Simulation summary

Crystal & Symmetry & Case & Method & Remark & Result \\
\hline
Mg3RhPd2 & P-3m1 & - & r2SCAN & metallic, and in good metals electrons carry most of the heat & bulk-to-shear modulus ratio 1.86; longitudinal wave velocity 5.26 km/s; transverse sound velocity 2.94 km/s; average sound velocity 3.27 km/s; θ$_{Debye}$ 393 K; amorphous limit of the lattice thermal conductivity 1.0 W/m·K \\
Mn$_2$PtPd & P4/mmm, no. 123 & - & SevenNet-0 (machine-learned potential) & not the ground state & Voigt–Reuss–Hill shear modulus 31.31 GPa; E$_{VRH}$ 88.19 GPa; elastic stiffness coefficient c$_{11}$ 219.3 GPa; elastic stiffness coefficient c$_{12}$ 99.72 GPa; elastic stiffness coefficient c$_{13}$ 156.0 GPa; elastic stiffness coefficient c$_{33}$ 188.1 GPa \\
Cd$_4$Te$_2$SeS & I$\bar{4}$, no. 82 & - & r2SCAN+rVV10 & - & donor level depth E$_C$ − E$_D$ (hydrogenic model) 13.8 meV; donor Bohr radius 50.7 Å; static dielectric constant for point-charge screening 10.2 \\
BiCdS$_2$Br & C2/m, no. 12 & conduction-band electrons & r2SCAN with spin–orbit coupling & - & S (300 K, doping 1e+18 cm⁻³) -534 μV/K; S (300 K, doping 1e+19 cm⁻³) -338 μV/K; S (300 K, doping 1e+20 cm⁻³) -163 μV/K; S (300 K, doping 1e+21 cm⁻³) -28 μV/K \\
Al7BN8 & Cm & electrons & r2SCAN with spin–orbit coupling & - & max. power factor/τ (T = 300 K) 2.9 ×10¹⁰ W/(m K² s); max. power factor/τ (T = 600 K) 8.1 ×10¹⁰ W/(m K² s); max. power factor/τ (T = 900 K) 16 ×10¹⁰ W/(m K² s) \\
MgCdTeSe & R3m, no. 160 & point defect In$_\text{Cd}$ & DD-RSH-CAM & - & (+1/-1) transition level above the valence band 2.11 eV; (+1/-1) transition level below the conduction band 0.24 eV \\
sodium zinc orthophosphate (NaZnPO$_4$) & P2$_1$/c, no. 14 & point defect N$_\text{O}$, Wyckoff position 4e at (0.31, 0.64, 0.09) & r2SCAN with HSE06 band edges & - & PL band width W(300 K) for hole capture by the -1 state 0.74 eV \\
PbNi(SeO$_3$)$_2$ & Cmc2$_1$, no. 36 & - & r2SCAN+U & - & single-crystal elastic constant C44 14.0 GPa; single-crystal elastic constant C55 20.6 GPa; single-crystal elastic constant C66 42.1 GPa \\
DySI(013) slab & Pmmn, no. 59 & I-terminated, with S and Dy beneath & r2SCAN+rVV10 & - & out-of-plane displacement of outer iodine atoms (positive away from the slab centre) -0.05 Å \\
neptunium (Np) & P4/nmm, no. 129 & biaxial ε$_∥$ = +3%, (001) plane & revTPSS & - & density of states within about 0.2 eV of the Fermi energy 2.637 states/eV per atom; mean magnitude of the group velocity on the Fermi surface 1.776 10⁵ m/s \\
Pb$_4$S$_3$Te & C2/c, no. 15 & - & vdW-DF-cx & doubtful: it includes the strain energy of another functional's geometry & E$_f$ -0.6 eV per atom \\
K$_3$H$_2$GeNO$_3$ & P$\bar{1}$, no. 2 & point defect Sb$_\text{Ge}$, 1 of 4 replaced & HSE06 & - & calculated largest eigenvalue gap in the neighborhood of the Fermi level 1.924 eV; calculated energy gap between occupied and unoccupied states 1.697 eV; total magnetic moment per cell 1 μ_B; maximum local spin moment 0.221 μ_B \\
C$_8$H$_{13}$ClN$_4$O$_3$ & C2, no. 5 & - & r2SCAN+rVV10 & - & valence-band hole effective mass at an angle of 10° to c 19 m0; m$_h$* (10° from a*) 26 m0 \\
Zr$_2$Ag & I4/mmm, no. 139 & - & r2SCAN & - & electronic DOS at the Fermi energy 0.53 per eV per atom \\
C$_{20}$H$_{36}$N$_4$O$_4$P$_2$S$_4$ & P$\bar{1}$, no. 2 & - & r2SCAN+rVV10 & - & H–N nearest-neighbor distance 1.02 Å; C–H nearest-neighbor distance 1.08 Å; C–N nearest-neighbor distance 1.35 Å; nearest-neighbour spacing d(C–C) 1.38 Å; C–O nearest-neighbor distance 1.47 Å; P–O nearest-neighbor distance 1.58 Å \\
Fe$_4$Rh & I4/mmm, no. 139 & - & r2SCAN & - & electron occupation of the 3d subshell per iron atom 6.7; iron 3d band centre (filled states only, Fermi level at zero) -2.69 eV; electron occupation of the 4d subshell per rhodium atom 8.4; rhodium 4d band centre (filled states only, Fermi level at zero) -2.98 eV \\
RbMgRhCl6 & P312 & - & HSE06 & - & calculated band gap E$_g$ 3.6 eV \\
silicon(IV) oxide (SiO$_2$) & Cmcm, no. 63 & - & r2SCAN shifted to the HSE06 gap & - & lowest photon energy with direct absorption coefficient α$_{dir}$ ≥ 1 μm⁻¹ 9.17 eV; calculated excess of the optical onset over the energy gap 1.91 eV; lowest photon energy with direct absorption coefficient α$_{dir}$ ≥ 10 μm⁻¹ 9.50 eV; 589 nm absorption coefficient due to k-conserving transitions 0.00 per μm; ideal PCE at 0.5 μm absorber thickness (direct transitions only) 0.0 % \\
P-3m1 Sb2Te(0001) on Fm-3m MnSe(100) & - & - & r2SCAN+rVV10 & - & shortest distance across the interface 3.13 Å; interfacial dipole -0.05 eV \\
YWF$_6$ & Fm$\bar{3}$m, no. 225 & - & HSE06 & doubtful: the result may have an error that comes from the set-up or the analysis & lowest zone-center optical phonon frequency (negative if imaginary) -1477 cm⁻¹ \\
RbCr$_5$S$_8$ & C2/m, no. 12 & temp. 600 K & r2SCAN & - & lattice heat conductivity 2.8 W/m·K; isotope-pure lattice thermal conductivity (LTC) 2.8 W/m·K; phonon thermal conductivity for a grain size of 100 nm 2.4 W/m·K; phononic thermal diffusivity 1.3 mm²/s; volumetric specific heat at constant volume 2.12 MJ/(m³ K); heat-capacity-weighted anharmonic linewidth (% of frequency) 2.2 \\
Ag3In3Ga8 & Immm & - & r2SCAN & - & electron occupation of the 4d subshell per silver atom 9.7; silver 4d band centre (filled states only, Fermi level at zero) -5.39 eV; electron occupation of the 5s subshell per indium atom 1.3; indium 5s band centre (filled states only, Fermi level at zero) -4.28 eV; electron occupation of the 5p subshell per indium atom 1.5; indium 5p band centre (filled states only, Fermi level at zero) -4.05 eV \\
SrMoS$_4$ & I4$_1$/amd, no. 141 & - & TASK & - & calculated smallest direct gap 1.754 eV \\
Ra2InSb2F & P-4m2 & - & r2SCAN+rVV10 & - & shear modulus G 25 GPa; Young's modulus 62 GPa \\
CsErCdTe$_3$ & Cmcm, no. 63 & point defect Dy$_\text{Cd}$, at the allowed chemical potentials that minimize its formation energy & r2SCAN+rVV10 with HSE06 band edges & further charges may be stable & ΔH$_f$ (E$_F$ = E$_{VBM}$ + E$_g$/2) 1.25 eV \\
Ba$_2$Lu$_2$O$_5$ & P4/mmm, no. 123 & - & r2SCAN+D4 & - & CBM effective mass 0.68 m0 \\
non-crystalline boron silicon oxynitride (B$_{0.53}$Si$_{0.47}$O$_{0.694}$N$_{0.694}$) & - & - & r2SCAN+rVV10 & a learned potential made the glass & electronic dielectric constant ε$_{el}$ 2.92; static dielectric constant ε$_0$ 5.32 \\
Rb$_2$SeBr$_4$ & I4/mmm, no. 139 & biaxial ε$_∥$ = -1%, (110) plane & SG4 & - & lowest zone-center optical phonon frequency (negative if imaginary) 26.64 cm⁻¹; mean electronic dielectric constant ε$_∞$ 3.291; zero-frequency electronic refractive index (directional average) 1.814 \\
Sc$_2$FeZn$_6$ & C2/m, no. 12 & - & r2SCAN & - & electron occupation of the 3d subshell per scandium atom 2.2; scandium 3d band centre (filled states only, Fermi level at zero) -1.62 eV; electron occupation of the 3d subshell per iron atom 6.9; iron 3d band centre (filled states only, Fermi level at zero) -2.52 eV; electron occupation of the 3d subshell per zinc atom 10; zinc 3d band centre (filled states only, Fermi level at zero) -7.54 eV \\
cassiterite (tin(IV) oxide) & - & Ga$_\text{Sn}$–Zn$_\text{Sn}$ center & PBE0 & the host may rearrange around Ga_Sn–Zn_Sn(-1) & (-1/-2) double acceptor level above the valence band 2.04 eV \\
ZrPdSi & P-62m & - & PET-OMat-S (machine-learned potential) & - & lowest zone-center optical phonon frequency (negative if imaginary) 91.75 cm⁻¹ \\
AuGaAl & P4$_2$/mmc, no. 131 & - & r2SCAN & - & unscreened free-carrier plasma energy ħω_p 7.84 eV; smallest principal value of unscreened ħω_p 7.68 eV; lowest plasmon excitation energy 15.15 eV; plasmonic quality factor −ε$_1$/ε$_2$ at 633 nm 0.31; solar absorptivity of the opaque material 29 %; luminous transmittance T$_{lum}$ for a 10 nm thin film 33 % \\